First-principles data

Mg3MnAu12 [P4/mmm, no. 123]; r2SCAN meta-GGA; avg. Bader vol. (Mg) 5.6 Å^3; avg. Bader vol. (Mn) 11.2 Å^3; avg. Bader vol. (Au) 20.6 Å^3
K2NiF4-type K2MgF4, mobile holes (h⁺); r2SCAN with spin–orbit coupling (remark: The holes are so heavy that they may hop rather than move in bands, which the calculation assumes); absolute Seebeck coefficient S(T = 900 K) at doping level N = 1e+18 cm⁻³ 949 uV/K; absolute Seebeck coefficient S(T = 900 K) at doping level N = 1e+19 cm⁻³ 751 uV/K; absolute Seebeck coefficient S(T = 900 K) at doping level N = 1e+20 cm⁻³ 553 uV/K; absolute Seebeck coefficient S(T = 900 K) at doping level N = 1e+21 cm⁻³ 357 uV/K
LaAlCl6 [Fm-3m, no. 225]; AM05 (remark: doubtful); electron effective mass m* 1.32 m_e
spinel magnesium orthosilicate, missing magnesium atom; r2SCAN with HSE06 band edges; zero-phonon line for electron capture in charge state -1 4.26 eV; reorganisation energy λ for electron capture by a centre of charge -1 1.35 eV; ⟨ħω⟩ (e⁻ capture, initial q = -1) 83 meV; lower bound on the Huang–Rhys factor S for electron capture in charge state -1 16.4; classical electron capture barrier for charge state -1 1.57 eV; E_em (radiative e⁻ capture, initial charge -1) 2.91 eV
MgAg14Ge [Amm2, no. 38]; r2SCAN meta-GGA; minimum silver–germanium bond distance d_min 2.88 Å; Ag–Ag nearest-neighbor distance 2.89 Å; minimum magnesium–silver bond distance d_min 2.90 Å
Sr10CoFe4Mo5O30 [P1, no. 1]; r2SCAN+U; minimum molybdenum–oxygen bond distance d_min 1.89 Å; minimum iron–oxygen bond distance d_min 2.03 Å; minimum cobalt–oxygen bond distance d_min 2.07 Å; minimum strontium–oxygen bond distance d_min 2.52 Å
I41/amd Mo2N(001) on Fddd TiSi2(010); r2SCAN+rVV10; work per unit area to separate the interface into two free surfaces 3.04 J/m2; minimum interfacial distance 2.07 Å; contact potential difference -0.559 eV
BaMnP [P4/nmm]; SevenNet-l3i5 (machine-learned potential) (remark: doubtful: it relaxed to a cell whose proportions differ from the given one's by over 8%); volume 25.3 Å³ per atom
CsGaTiO4 [Cm, no. 8]; r2SCAN meta-GGA; constant-volume specific heat (Cv, 298 K) 0.430 kJ/(kg K)
SrSnN [P4/nmm, no. 129], 119Sn Mössbauer effect; r2SCAN meta-GGA; Sn Mössbauer isomer shift with respect to CaSnO3 or SnO2 2.06 mm/s; quadrupole splitting ΔE_Q of Sn 1.57 mm/s; main component V_zz of the EFG tensor at Sn -19.0 ×10²¹ V/m²; electric field gradient asymmetry η at the tin nucleus 0.00
Y4Hf3O12 [P-1, no. 2], yttrium-on-hafnium antisite, 2i position, fractional coordinates 0.11, 0.14, 0.91; r2SCAN with HSE06 band edges; emission linewidth at 300 K for electron capture by the 0 charge state 0.74 eV
PtTeSe [Pmn2_1, no. 31]; r2SCAN meta-GGA; formation energy from the elements -0.23 eV/atom
Ge5Si3 [R3m, no. 160], +1.2% [11-20] uniaxial strain; GFN1-xTB (tight binding); softest optical mode frequency at q = 0 (negative if unstable) 48.52 cm^-1
1L-SnSe2/1L-ZrNCl; r2SCAN+rVV10 with HSE06 band edges (remark: this method failed a lab check: barrier for holes); valence band step from SnSe2 to ZrNCl -0.901 eV
Bi2ScAlO6 [R3, no. 146], (0001) biaxial strain, ε = -0.75%; r2SCAN meta-GGA; softest optical mode frequency at q = 0 (negative if unstable) 77.77 cm^-1; average high-frequency dielectric constant 5.531; static refractive index n(0) averaged over directions 2.352; n_e − n_o -0.060
orthorhombic YAlO3 (001)/orthorhombic Au2O3 (010) junction; r2SCAN+rVV10 with HSE06 band edges; valence band step from Au2O3 to YAlO3 -0.21 eV; conduction band step from Au2O3 to YAlO3 4.65 eV
Na2ZnSi2O6 [Fdd2, no. 43], temp. 300 K; r2SCAN meta-GGA; lattice thermal conductivity along the a axis 2.7 W m⁻¹ K⁻¹; lattice thermal conductivity κ_l in the b direction 2.6 W m⁻¹ K⁻¹; κ_lat (c axis) 2.5 W m⁻¹ K⁻¹
Ag2MgSiS4 [I-42m, no. 121], temp. 300 K; r2SCAN meta-GGA; ω at 50% κ_ph accumulation 44 cm^-1; ω at 90% κ_ph accumulation 244 cm^-1
Pt6CuSn [Fm-3m, no. 225]; r2SCAN meta-GGA; shear modulus of elasticity 66.9 GPa; elastic modulus (E) 183 GPa; Poisson ratio 0.37; calculated density 18.2 g/cm³; bulk modulus of elasticity 232 GPa; universal elastic anisotropy index 0.31
TaAu5 [C2/m], at 9 GPa; DFT-LDA; electronic DOS in a window of about ±0.2 eV centered on the Fermi energy 0.430 states/eV per atom
Hg3TeS2 [Cc, no. 9], missing tellurium atom, optimal growth conditions for forming the defect; r2SCAN+rVV10 with HSE06 band edges (remark: further charges may be stable); E_f(q = +2, E_F = E_VBM) 0.08 eV; E_f(q = +1, E_F = E_VBM) 0.19 eV; E_f(q = 0, E_F = E_VBM) 0.31 eV
Ti [Fmmm], (001) surface, ending in Ti over Ti; r2SCAN meta-GGA; surface energy γ 1.79 J/m2 [lab value: Ti (phase not stated): mean surface energy = 1.69 J/m² (at the melting point)]
Cs2Pd(N3)4 (cesium tetraazidopalladate(II)) [P2_1/c, no. 14], missing nitrogen atom, atomic position 4e: 0.16, 0.68, 0.63; HSE06 hybrid DFT; (+/0) CTL above the VBM 1.64 eV; (+/0) CTL below the CBM 1.36 eV
C9H17NO4 [P21]; r2SCAN+rVV10 shifted to the HSE06 gap; direct absorption edge (α = 1 μm⁻¹) 7.04 eV; calculated absorption onset relative to the band gap 0.24 eV; direct absorption edge (α = 10 μm⁻¹) 7.25 eV; α_direct at λ = 589 nm 0.00 per μm; η_max of an ideal 0.5 μm thick solar cell (direct transitions only) 0.0 %
MgPdPt2O6 [Cmmm, no. 65], missing magnesium atom, host decomposition products as atomic reservoirs; r2SCAN with HSE06 band edges (remark: further charges may be stable); E_f(q = -2, E_F = E_VBM) 4.66 eV
IrO2 [Pa-3]; r2SCAN meta-GGA (remark: with spin-orbit coupling); E_hull (compound itself excluded from the hull) 91 meV per atom
YCu6O8Br [Fm-3m, no. 225]; r2SCAN meta-GGA; F_vib including zero-point energy at 50 K 61 meV per atom; F_vib including zero-point energy at 100 K 59 meV per atom; F_vib including zero-point energy at 200 K 48 meV per atom; F_vib including zero-point energy at 298 K 30 meV per atom; F_vib including zero-point energy at 600 K -62 meV per atom; F_vib including zero-point energy at 1000 K -240 meV per atom
Rb2CeBr6 [P2_1/c, no. 14]; r2SCAN+rVV10; energy above the ground-state hull 0.0 meV per atom; cohesive energy of the solid 3.58 eV/atom; calculated density 4.09 g/cm³
C8H5F3N2O [P-1]; r2SCAN+rVV10; minimum hydrogen–nitrogen bond distance d_min 1.04 Å; minimum carbon–hydrogen bond distance d_min 1.08 Å; minimum carbon–nitrogen bond distance d_min 1.16 Å; minimum carbon–oxygen bond distance d_min 1.24 Å; minimum carbon–fluorine bond distance d_min 1.34 Å; C–C nearest-neighbor distance 1.38 Å
La2MnCrO6 [P-1, no. 2]; r2SCAN+U; second-order elastic constant C44 88.4 GPa; second-order elastic constant C55 89.9 GPa; second-order elastic constant C66 83.6 GPa; second-order elastic constant C14 5.1 GPa; second-order elastic constant C15 -11.7 GPa; second-order elastic constant C16 -10.1 GPa
DyBi2O4Br [P4/mmm, no. 123], temp. 600 K; r2SCAN meta-GGA; median mean free path of heat-carrying phonons 18 nm; median group velocity of heat-carrying phonons 2.1 km s⁻¹; median lifetime of the phonons responsible for heat conduction 7.9 ps
C2H7GdO8S [P-1, no. 2]; r2SCAN+rVV10; rms displacement u_rms of Gd along [100] at T = 298 K 0.078 Å; rms displacement of Gd along the b axis at 298 K 0.079 Å; rms thermal displacement of Gd atoms parallel to c at 298 K 0.085 Å; rms displacement u_rms of H along [100] at T = 298 K 0.220 Å; rms displacement of H along the b axis at 298 K 0.252 Å; rms thermal displacement of H atoms parallel to c at 298 K 0.223 Å